Simulation summary

When the (010) surface of GdBi7MnGe7Te20 (Cm) is calculated with r2SCAN+rVV10, the γ_surf is 0.48 J/m². We ran r2SCAN meta-GGA on Ca3Cu6As5 (Pmmn) and found that its mean Bader atomic volume of calcium is 13.4 Å^3, its mean Bader atomic volume of copper is 14.2 Å^3 and its mean Bader atomic volume of arsenic is 23.9 Å^3. We ran r2SCAN+D4 on Ge2Te4Zr5 (R-3m) and found that its density ρ is 6.83 g/cc, its E_hull (compound itself excluded from the hull) is 54 meV per atom and its N(EF) is 0.60 per eV per atom. We ran r2SCAN+rVV10 on Bi2In2PtSe2 (C2/m) and found that its mean energy of the filled bismuth 6s states measured from the Fermi level is -10.86 eV, its n(Bi 6p) per atom summed over filled states is 2.9, its mean energy of the filled bismuth 6p states measured from the Fermi level is -2.80 eV, its n(Se 4p) per atom summed over filled states is 4.5 and its mean energy of the filled selenium 4p states measured from the Fermi level is -3.13 eV. We ran GGA-PBEsol on the (11-20) facet of C3NNb2Ti2 (R-3m) (7.7 Å film) and found that its γ_surf is 3.39 J/m². When H4PdRb2 (P42/mnm) is calculated with SevenNet-l3i5 (machine-learned potential), the E_f is -0.27 eV atom⁻¹. We ran r2SCAN meta-GGA on FeRh4Ga3 (P4/mmm) and found that its partial DOS of Fe 3d states at EF per eV and Fe atom is 0.55, its partial DOS of Rh 4d states at EF per eV and Rh atom is 0.32, its partial DOS of Ga 4s states at EF per eV and Ga atom is 0.009 and its partial DOS of Ga 4p states at EF per eV and Ga atom is 0.090. We ran r2SCAN with HSE06 band edges on a vacancy on the copper sublattice in CdCu2GeS2Se2 (C2) (in the growth that favours it most) and found that its defect formation energy of the 0 charge state for EF at the valence band edge is 0.88 eV and its defect formation energy of the -1 charge state for EF at the valence band edge is 0.93 eV. We ran HSE06 hybrid DFT on Ba2VO4 (I4/mmm) and found that its elastic stiffness c44 is 37.40 GPa, its largest atomic spin magnetic moment is 0.843 μB, its νH is 0.272, its isotropic aggregate VP is 5.256 km/s, its speed of sound (shear waves, polycrystal) is 2.939 km/s and its Debye temperature ΘD from the average sound velocity is 394.6 K. We ran vdW-DF-C09 on Rb2LiBi (Cmcm) (-2% biaxial strain in the (001) plane) and found that its strain energy is 3.055 meV per atom and its mean in-plane stress (negative in compression) is -0.619 GPa. When Y3Au3Bi4 (I-43d) (at 300 K) is calculated with r2SCAN+rVV10, the median phonon mean free path for heat conduction is 51 nm, the median speed of heat-carrying phonons is 1.7 km/s and the median phonon lifetime (heat-carrying modes) is 28 ps. We ran r2SCAN + SOC on CaRuVO6 (P-31c) and found that its anisotropy constant K is 0.92 MJ/m³ and its MAE is 0.63 meV per magnetic atom.